DFT results

formula; space group; case; observed; method; theoretical bandgap energy [eV]
Ba₂Mn₂BiAs₃; Imm2; -; -; r2SCAN; 0.30
β-elemental tin; I4₁/amd; -; band gap = 0 eV (a metal, no gap); revPBE; 0.00
RaPb₂Cl₆; P321; -; -; HSE06; 4.12
ordered Ga₀.₅Al₀.₅N; P4/mmm; +1.5% [110] uniaxial strain, lateral dimensions fixed; -; PBEsol; 0.94
BaAg₂S₂; P3̄m1; -; -; HSE06; 2.03
bismuth tungsten oxide; Aea2; -; -; HSE06; 3.22
ordered Mg₀.₅Zn₀.₅O; P6̄m2; under biaxial strain of +2% in the (0001) plane; Mg0.5Zn0.5O (alloy): band gap = 4.5 eV (film); HSE06@PBE; 2.83
diniobium pentoxide; Pbam; -; Nb2O5 (phase not stated): band gap = 3.49 eV (approximate); DD-r2SCANH with spin-orbit coupling; 3.47
AlBN2; P-4m2; -; -; GW (G₀W₀@PBE); 4.58
Cs2IBr; P4/mmm; -; -; GW (G₀W₀@PBE); 5.76
KSnGeH; P3m1; -; -; HSE06; 0.98
antifluorite dilithium selenide; -; -; -; SCAN; 3.48
RbLi₂F₃; Pbcn; -; -; DD-r2SCANH with spin-orbit coupling; 13.09
plumbous oxide; -; 2D form; -; HSE06; 3.55
wurtzite boron monophosphide; P6₃mc; under biaxial strain of +2.4% in the (112̄0) plane; unstrained BP (F-43m): band gap = 2.0 eV (298 K); PBE0@PBE; 2.31
Ga₂AlSb₃; P6₃mc; -; -; r2SCANh; 0.84